{"formula": "Y2Se3", "sg": "C2/m", "case": "holes in the valence band", "xc": "HSE06 with spin–orbit coupling", "900 K Seebeck coefficient when doped to 1e+18 carriers per cubic centimeter [μV K⁻¹]": 631, "900 K Seebeck coefficient when doped to 1e+19 carriers per cubic centimeter [μV K⁻¹]": 434, "900 K Seebeck coefficient when doped to 1e+20 carriers per cubic centimeter [μV K⁻¹]": 243, "900 K Seebeck coefficient when doped to 1e+21 carriers per cubic centimeter [μV K⁻¹]": 96}
{"formula": "Fr2K5O2Br3", "sg": "I4/mmm", "xc": "r2SCAN+rVV10", "per-atom electron population of the occupied K(3p) states": 6.0, "occupied K 3p band centre relative to the VBM [eV]": -13.85, "per-atom electron population of the occupied O(2p) states": 5.4, "occupied O 2p band centre relative to the VBM [eV]": -0.40, "per-atom electron population of the occupied Br(4p) states": 5.7, "occupied Br 4p band centre relative to the VBM [eV]": -3.79}
{"formula": "C6Cl6", "sg": "P21/c", "case": "+0.5% biaxial strain in the (100) plane", "xc": "DD-PBE0", "calculated direct gap E_g,dir [eV]": 6.118}
{"formula": "Sr3P6O6N8", "sg": "P-3", "case": "oxygen monovacancy", "xc": "r2SCAN with HSE06 band edges", "remark": "further charges may be stable", "E(+2/+1) - E_VBM [eV]": 0.62, "E_CBM - E(+2/+1) [eV]": 5.39, "E(+1/0) - E_VBM [eV]": 1.20, "E_CBM - E(+1/0) [eV]": 4.82}
{"formula": "KNaLi2Be4P4", "sg": "C2/m", "xc": "r2SCAN+rVV10", "m_h* (harmonic average over directions) [m_0]": 0.432, "energy relative to the composition-weighted average of NaLiBe2P2 and KLiBe2P2 in their P-3m1 forms [meV per atom]": 13.04}
{"formula": "AgCuNiSnO4", "sg": "P2/m", "xc": "r2SCAN with the gap of HSE06, with independent particles", "imaginary refractive index k of the film at 248 nm": 1.26, "film RI at 248 nm": 2.72}
{"formula": "CaC2", "sg": "I4/mmm", "xc": "r²SCAN", "V_zz at the Ca nucleus [×10²¹ V/m²]": -3.96, "asymmetry parameter of the electric field gradient at Ca": 0.00, "absolute value of the nuclear quadrupole coupling constant of calcium [MHz]": 3.90, "maximum calcium nuclear quadrupole resonance (NQR) frequency [MHz]": 0.837, "V_zz at the C nucleus [×10²¹ V/m²]": -7.17, "asymmetry parameter of the electric field gradient at C": 0.00}
{"formula": "V4SiTe4S4", "sg": "F-43m", "xc": "r²SCAN", "phonon contribution to the Helmholtz free energy (T = 50 K) [meV per atom]": 38, "phonon contribution to the Helmholtz free energy (T = 100 K) [meV per atom]": 35, "phonon contribution to the Helmholtz free energy (T = 200 K) [meV per atom]": 18, "phonon contribution to the Helmholtz free energy (T = 298 K) [meV per atom]": -9, "phonon contribution to the Helmholtz free energy (T = 600 K) [meV per atom]": -133, "phonon contribution to the Helmholtz free energy (T = 1000 K) [meV per atom]": -356}
{"formula": "Sc3Ag4Ge2Si2", "sg": "Immm", "xc": "r²SCAN", "Re(ε) at 633 nm": 9.5, "dielectric loss factor ε″ at 633 nm wavelength": 23}
{"formula": "Ca10(AsO4)6S", "sg": "P-3", "xc": "r²SCAN", "compression modulus [GPa]": 83}
{"formula": "Ca3Zn11", "sg": "Immm", "xc": "r²SCAN", "elastic constant C11 [GPa]": 128, "elastic constant C12 [GPa]": 52.0, "elastic constant C13 [GPa]": 24.8, "elastic constant C22 [GPa]": 74.7, "elastic constant C23 [GPa]": 49.8, "elastic constant C33 [GPa]": 114}
{"formula": "hcp Mg", "xc": "BLYP", "remark": "the same as without the splitting, since it has no polar mode", "highest vibrational frequency at Γ including longitudinal-transverse optical splitting [1/cm]": 221}
{"formula": "MgVF4", "sg": "Cmmm", "case": "at 600 K", "xc": "r2SCAN+U", "lattice thermal conductivity [W m⁻¹ K⁻¹]": 7.4, "lattice thermal conductivity κ_pure of isotopically pure material [W m⁻¹ K⁻¹]": 7.4, "κ_L at 100 nm grain size [W m⁻¹ K⁻¹]": 6.5, "lattice heat diffusivity [mm²/s]": 2.2, "C_V/V [MJ/(m³ K)]": 3.37, "anharmonic phonon line width in % of frequency (heat-capacity-weighted average)": 3.4}
{"formula": "Ta4AlC2P", "sg": "P-6m2", "xc": "r²SCAN", "shear modulus [GPa]": 135, "elastic modulus (E) [GPa]": 336, "negative ratio of transverse to axial strain": 0.24, "crystallographic density D_x [g cm⁻³]": 12, "bulk modulus (K) [GPa]": 216, "universal anisotropy factor A_U": 0.51}
{"formula": "Y2RuRh3Si4", "sg": "P-4m2", "xc": "r²SCAN", "resistivity × MFP, worst axis [×10⁻¹⁶ Ω m²]": 18.4}
{"formula": "MoSBr", "sg": "F-43m", "case": "negative charge carriers (e⁻)", "xc": "r2SCAN with spin–orbit coupling", "remark": "The undoped crystal's own electrons and holes change the coefficient by 10 μV/K or more up to 10¹⁸ per cm³ at 900 K, and the second set's often at heavier doping and lower temperature too. Those values hang on the gap, and on giving electrons and holes the same relaxation time. r2SCAN usually makes a gap too narrow. HSE06 gives these bands a gap of 1.72 eV", "peak thermoelectric power factor per relaxation time at room temperature [×10¹⁰ W/(m K² s)]": 10, "peak thermoelectric power factor per relaxation time at 600 K [×10¹⁰ W/(m K² s)]": 25, "peak thermoelectric power factor per relaxation time at 900 K [×10¹⁰ W/(m K² s)]": 35}
{"formula": "Y3Rh2Ir", "sg": "P4/mmm", "xc": "r²SCAN", "interband imaginary permittivity ε″ at 0.5 eV": 94, "interband imaginary permittivity ε″ at 0.75 eV": 59, "interband imaginary permittivity ε″ at 1 eV": 37, "interband imaginary permittivity ε″ at 1.25 eV": 23, "interband imaginary permittivity ε″ at 1.5 eV": 16, "interband imaginary permittivity ε″ at 2 eV": 9.0}
{"formula": "BaSnF6", "sg": "R-3", "case": "Sn on Ba's site, in the growth that favours it most", "xc": "r2SCAN with HSE06 band edges", "remark": "further charges may be stable", "defect formation energy at the valence band maximum (q = +2) [eV]": -5.45, "defect formation energy at the valence band maximum (q = +1) [eV]": -2.47, "defect formation energy at the valence band maximum (q = 0) [eV]": 0.33}
{"formula": "Zr5Sn3Si (11-22) surface", "sg": "P6_3/mcm", "xc": "r²SCAN", "WF [eV]": 3.99}
{"formula": "Ca3ZnO4", "sg": "Cmmm", "case": "negative charge carriers (e⁻)", "xc": "HSE06 with spin–orbit coupling", "peak thermoelectric power factor per relaxation time at room temperature [×10¹⁰ W/(m K² s)]": 2.5, "peak thermoelectric power factor per relaxation time at 600 K [×10¹⁰ W/(m K² s)]": 6.8, "peak thermoelectric power factor per relaxation time at 900 K [×10¹⁰ W/(m K² s)]": 12}
{"formula": "Rb2CuI2Cl2", "sg": "Cmce", "xc": "r2SCAN+U+rVV10", "cell volume per atom [Å^3/atom]": 32.8}
{"formula": "CdCoF5", "sg": "Immm", "case": "ferromagnetic configuration", "xc": "r²SCAN", "net spin moment [μB per atom]": 0.57}
{"formula": "wolframite-type GaTaO4", "sg": "P2/c", "xc": "PET-OMat-S (machine-learned potential)", "cell volume per atom [Å^3/atom]": 11.0}
{"formula": "MnPd6Cu2", "sg": "C2/m", "xc": "r²SCAN", "average Bader charge of Mn [e]": 0.96, "average Bader charge of Pd [e]": -0.25, "average Bader charge of Cu [e]": 0.26}
{"formula": "zinc-blende ZnTe (110) with a cubic GeTe (110) overlayer", "xc": "r2SCAN+rVV10 with HSE06 band edges", "valence-band offset (GeTe minus ZnTe) [eV]": 0.60, "conduction-band offset (GeTe minus ZnTe) [eV]": -1.15}
{"formula": "Li11Co2O8", "sg": "Pmm2", "xc": "HSE", "highest Co on-site moment magnitude within atom-centered spheres [μ_B]": 2.87, "highest O on-site moment magnitude within atom-centered spheres [μ_B]": 0.22}
{"formula": "BaB2O4", "sg": "R3c", "xc": "r²SCAN", "high-frequency dielectric constant": 2.69, "ionic permittivity": 4.89, "refractive index n": 1.64, "birefringence Δn": 0.118, "sub-bandgap reflectance": 0.059, "electronic dipole polarizability [Å³ per formula unit]": 8.31, "observed": "refractive index 1.67 (single crystal), size of the birefringence 0.1127 (β, at 1064 nm)"}
{"formula": "Nb2CrRu", "sg": "Fm-3m", "xc": "r²SCAN", "density of electronic states at ε_F [per eV per atom]": 0.38}
{"formula": "GeAs3Se6", "sg": "R3", "xc": "rev-vdW-DF2", "cell volume per atom [Å^3/atom]": 26.9}
{"formula": "Li2AlCrO4", "sg": "P2/m", "xc": "HSE", "calculated band gap [eV]": 5.33}
{"formula": "Rb3YNp2S6", "sg": "C2/m", "xc": "r2SCAN+rVV10 shifted to the HSE06 gap", "RI (long-wavelength limit)": 2.31, "high-frequency dielectric constant": 5.35, "real part of the complex refractive index at 589 nm": 2.61, "birefringence Δn at long wavelengths": 0.328, "589 nm birefringence": 0.615, "direct absorption edge (α = 1 μm⁻¹) [eV]": 1.79}
{"formula": "TiTaMoAl", "sg": "Pmmm", "xc": "PET-MAD-S 1.6 (machine-learned potential)", "shear modulus (VRH average) [GPa]": 58.89, "VRH Young's modulus [GPa]": 156.8, "Poisson's ratio (Hill)": 0.331, "v_L (polycrystal) [km/s]": 5.087, "polycrystalline shear wave velocity [km/s]": 2.556, "Debye temperature from elastic constants [K]": 337.3}